Computed values

1. Sn3AuCu4La2 [P-4m2]: DFT (r2SCAN) absorption of a small sphere in water (400 to 700 nm) 20 μm²/μm³, absorption of a small sphere in water (700 to 1350 nm) 6.3 μm²/μm³
2. Ni3Ca3Si2 [Pnma]: DFT (r2SCAN) absorption of a small sphere in water (400 to 700 nm) 31 μm²/μm³, absorption of a small sphere in water (700 to 1350 nm) 6.3 μm²/μm³
3. RuCoS2 [P-4m2]: r2SCAN+rVV10 absorption of a small sphere in water (400 to 700 nm) 13 μm²/μm³, absorption of a small sphere in water (700 to 1350 nm) 3.9 μm²/μm³
4. Ce2MnN3 [Immm]: DFT (r2SCAN) absorption of a small sphere in water (400 to 700 nm) 12 μm²/μm³, absorption of a small sphere in water (700 to 1350 nm) 4.6 μm²/μm³
5. hcp Rh [P63/mmc]: DFT (r2SCAN) absorption of a small sphere in water (400 to 700 nm) 6.4 μm²/μm³, absorption of a small sphere in water (700 to 1350 nm) 1.8 μm²/μm³
6. Sn13Rh4La3 [Pm-3n]: DFT (r2SCAN) absorption of a small sphere in water (400 to 700 nm) 12 μm²/μm³, absorption of a small sphere in water (700 to 1350 nm) 3.8 μm²/μm³
7. SnZnAuZr [Pmmm]: DFT (r2SCAN) absorption of a small sphere in water (400 to 700 nm) 12 μm²/μm³, absorption of a small sphere in water (700 to 1350 nm) 6.2 μm²/μm³
8. Sn3Ba5 [I4/mcm]: DFT (r2SCAN) absorption of a small sphere in water (400 to 700 nm) 19 μm²/μm³, absorption of a small sphere in water (700 to 1350 nm) 4.4 μm²/μm³
9. Zn2Ag3Ba2 [C2/m]: DFT (r2SCAN) absorption of a small sphere in water (400 to 700 nm) 26 μm²/μm³, absorption of a small sphere in water (700 to 1350 nm) 5.9 μm²/μm³
10. InTaHf2C2 [P63/mmc]: DFT (r2SCAN) absorption of a small sphere in water (400 to 700 nm) 14 μm²/μm³, absorption of a small sphere in water (700 to 1350 nm) 4.6 μm²/μm³
11. CaYIr4 [F-43m]: DFT (r2SCAN) absorption of a small sphere in water (400 to 700 nm) 12 μm²/μm³, absorption of a small sphere in water (700 to 1350 nm) 2.5 μm²/μm³
12. BaMg2Ag3 [Cmcm]: DFT (r2SCAN) absorption of a small sphere in water (400 to 700 nm) 29 μm²/μm³, absorption of a small sphere in water (700 to 1350 nm) 3.7 μm²/μm³
13. Pt6FeV [P4/mmm]: DFT (r2SCAN) absorption of a small sphere in water (400 to 700 nm) 8.7 μm²/μm³, absorption of a small sphere in water (700 to 1350 nm) 2.5 μm²/μm³
14. SrPd4Ga2Al [R-3m]: DFT (r2SCAN) absorption of a small sphere in water (400 to 700 nm) 35 μm²/μm³, absorption of a small sphere in water (700 to 1350 nm) 3.6 μm²/μm³
15. Sc2Ir12Si7 [P-6]: DFT (r2SCAN) absorption of a small sphere in water (400 to 700 nm) 12 μm²/μm³, absorption of a small sphere in water (700 to 1350 nm) 3.3 μm²/μm³
16. CaAg12 [I4/mmm]: DFT (r2SCAN) absorption of a small sphere in water (400 to 700 nm) 52 μm²/μm³, absorption of a small sphere in water (700 to 1350 nm) 1.3 μm²/μm³
17. Ni2Sc5 [C2/c]: DFT (r2SCAN) absorption of a small sphere in water (400 to 700 nm) 17 μm²/μm³, absorption of a small sphere in water (700 to 1350 nm) 5.4 μm²/μm³
18. Cu3Ag [C2/m]: DFT (r2SCAN) absorption of a small sphere in water (400 to 700 nm) 31 μm²/μm³, absorption of a small sphere in water (700 to 1350 nm) 0.84 μm²/μm³
19. Y2Cu2Au [P4/mbm]: DFT (r2SCAN) absorption of a small sphere in water (400 to 700 nm) 28 μm²/μm³, absorption of a small sphere in water (700 to 1350 nm) 6.0 μm²/μm³
20. SnAu2Y2 [P42/mnm]: DFT (r2SCAN) absorption of a small sphere in water (400 to 700 nm) 17 μm²/μm³, absorption of a small sphere in water (700 to 1350 nm) 4.1 μm²/μm³
21. Ta2Cr3Co [R-3m]: DFT (r2SCAN) absorption of a small sphere in water (400 to 700 nm) 9.3 μm²/μm³, absorption of a small sphere in water (700 to 1350 nm) 3.0 μm²/μm³
22. Sn2La [Cmmm]: DFT (r2SCAN) absorption of a small sphere in water (400 to 700 nm) 18 μm²/μm³, absorption of a small sphere in water (700 to 1350 nm) 5.5 μm²/μm³
23. SnPd2Sr [R-3m]: DFT (r2SCAN) absorption of a small sphere in water (400 to 700 nm) 37 μm²/μm³, absorption of a small sphere in water (700 to 1350 nm) 3.8 μm²/μm³
24. Zr2PdCu2 [P4/mbm]: DFT (r2SCAN) absorption of a small sphere in water (400 to 700 nm) 14 μm²/μm³, absorption of a small sphere in water (700 to 1350 nm) 6.4 μm²/μm³
25. Sc2IrGa3 [Fmmm]: DFT (r2SCAN) absorption of a small sphere in water (400 to 700 nm) 13 μm²/μm³, absorption of a small sphere in water (700 to 1350 nm) 5.1 μm²/μm³
26. Ni4La2Ge3Sb [P4mm]: DFT (r2SCAN) absorption of a small sphere in water (400 to 700 nm) 19 μm²/μm³, absorption of a small sphere in water (700 to 1350 nm) 8.9 μm²/μm³
27. InY3O [Ama2]: r2SCAN+rVV10 absorption of a small sphere in water (400 to 700 nm) 25 μm²/μm³, absorption of a small sphere in water (700 to 1350 nm) 6.5 μm²/μm³
28. Ni12Zr2P7 [P-6]: DFT (r2SCAN) absorption of a small sphere in water (400 to 700 nm) 15 μm²/μm³, absorption of a small sphere in water (700 to 1350 nm) 5.8 μm²/μm³
29. Pt2Mg4LaSr [Amm2]: DFT (r2SCAN) absorption of a small sphere in water (400 to 700 nm) 23 μm²/μm³, absorption of a small sphere in water (700 to 1350 nm) 6.1 μm²/μm³
30. AlMn4V3 [Pmmm]: DFT (r2SCAN) absorption of a small sphere in water (400 to 700 nm) 11 μm²/μm³, absorption of a small sphere in water (700 to 1350 nm) 5.0 μm²/μm³
31. Au2Sc [I4/mmm]: DFT (r2SCAN) absorption of a small sphere in water (400 to 700 nm) 15 μm²/μm³, absorption of a small sphere in water (700 to 1350 nm) 6.6 μm²/μm³
32. Bi2InSr2 [Cmc21]: r2SCAN+rVV10 absorption of a small sphere in water (400 to 700 nm) 11 μm²/μm³, absorption of a small sphere in water (700 to 1350 nm) 4.9 μm²/μm³